Formula & Space group & Theory & Constant-volume specific heat capacity at 298 K [kJ/(kg K)] \\
\hline
K2BiScTe4 & P2/m & r2SCAN+rVV10 & 0.231 \\
Zr$_{2}$Pd$_{2}$InBi & I-42d & r²SCAN & 0.200 \\
Sr4PbO5 & I4 & r²SCAN & 0.354 \\
ZnGaON & Pca2$_{1}$ & r²SCAN & 0.454 \\
Ho$_{2}$Se$_{3}$ (holmium(III) selenide) & Fddd & r2SCAN+rVV10 & 0.212 \\
manganous carbonate & P2/c & r2SCAN+U & 0.688 \\
ordered Mg$_{0.5}$Cd$_{0.5}$S & P-4m2 & r²SCAN & 0.448 \\
Al$_{2}$VCl$_{8}$ & C2/c & r2SCAN+U+rVV10 & 0.626 \\
AgGaSeS & I2$_{1}$2$_{1}$2$_{1}$ & r²SCAN & 0.323 \\
La$_{3}$MnFeS$_{7}$ & P6$_{3}$ & r²SCAN & 0.369 \\
K$_{2}$(HCO$_{3}$)F·H$_{2}$O & P2$_{1}$/m & r²SCAN & 0.937 \\
delta′-strontium metasilicate & P2$_{1}$/c & r²SCAN & 0.532 \\